First-principles data

compound & symmetry & case & method & remark & result \\
\hline
Hf$_4$PdCuP$_2$ & Pm & - & DFT-r2SCAN & - & intraband plasma frequency 3.16 eV; rms Fermi velocity ⟨v_F²⟩^(1/2) 3.61 ×10⁵ m/s; figure of merit ρ$_{0λ}$ 19.0 ×10⁻¹⁶ Ω m²; ω$_p$,min 2.01 eV; ħω_p (max) 4.46 eV; ρλ product along the best axis 10.0 ×10⁻¹⁶ Ω m² \\
AgInBi(110) surface & F$\bar{4}$3m & film 4.8 angstroms in thickness & DFT-PBEsol & doubtful & work function 4.19 eV \\
C$_{13}$H$_9$BCl$_3$N & P$\bar{1}$ & - & r2SCAN+rVV10 & - & elastic stiffness C11 33.0 GPa; elastic stiffness C12 8.9 GPa; elastic stiffness C13 6.7 GPa; elastic stiffness C22 15.4 GPa; elastic stiffness C23 9.4 GPa; elastic stiffness C33 22.8 GPa \\
ordered Ga$_{1.5}$Al$_{0.5}$NP & Cmm2 & - & DFT-HSE06 & doubtful & hole effective mass (harmonic mean over directions) 0.358 m₀ \\
ZnAlON & Pca21 & - & DFT-r2SCAN & - & DOS effective mass m$_d$* of the conduction band 0.28 m₀; CB effective density of states at 300 K 3.8e+18 cm^-3; energy separation to the next conduction band 1.97 eV; effective mass of holes 2.1 m₀; effective hole mass for density of states calculations 4.9 m₀; effective density of states for holes at T = 300 K 2.7e+20 cm^-3 \\
Fe13Ge2 & P-1 & (11-2) surface & DFT-r2SCAN & - & work function 4.69 eV \\
In$_4$Ga$_2$Te$_3$Se$_3$ & Cm & 2D form, 1-layer-thick film & rVV10 & - & cleavage energy E$_{cl}$ 0.34 J/m² \\
NaMg2V3O10 & P-1 & - & DFT-HSE06 & - & computed E$_{gap}$ 4.44 eV \\
Ti2Fe2Rh2AlGa & P-4m2 & - & HSEsol & - & computed E$_g$^dir 1.046 eV \\
Sr$_8$CaP$_6$ & R$\bar{3}$ & valence-band holes & HSE06 with spin–orbit coupling & - & thermopower S with 1e+18 carriers/cm³ at 300 K 449 μV K⁻¹; thermopower S with 1e+19 carriers/cm³ at 300 K 256 μV K⁻¹; thermopower S with 1e+20 carriers/cm³ at 300 K 95 μV K⁻¹; thermopower S with 1e+21 carriers/cm³ at 300 K 24 μV K⁻¹ \\
Sr$_2$Ir$_4$GeAs$_3$ & P$\bar{4}$m2 & - & DFT-r2SCAN & - & real part of the dielectric function at 633 nm -3.0; ε$_2$ at 633 nm 13 \\
ordered LaPd$_2$Ge$_{1.5}$Si$_{0.5}$ & P$\bar{4}$m2 & neutral V$_\text{La}$, 30 atoms per supercell & DFT-r2SCAN & - & average outward displacement of the defect's nearest neighbors -0.017 angstrom; displacement d$_{max}$ of the most displaced host atom 0.114 angstrom \\
AsTe$_2$ & C2/m & - & r2SCAN+D4 & - & energy per unit area required to peel a layer from the bulk 16.0 meV/Å^2; single-layer E$_{vac}$ − E$_{VBM}$ (E$_{vac}$ − E$_F$ for a metal) 4.729 eV; net magnetic moment per unit area of a freestanding monolayer 0 μB per nm²; computed minimum vertical gap of the isolated monolayer minus its band gap 0.57 eV; computed E$_g$(monolayer) − E$_g$(bulk) 0.64 eV \\
VNiRuGe & I-4m2 & - & DFT-r2SCAN & - & net spin moment 0.24 μB per atom \\
YNiIO$_6$ & P312 & - & DFT-r2SCAN & - & electron effective mass m* 0.72 m₀ \\
Ba3Ni2RuIr3As6 & F222 & - & PET-OMat-S (machine-learned potential) & - & bulk modulus B$_0$ 70 GPa \\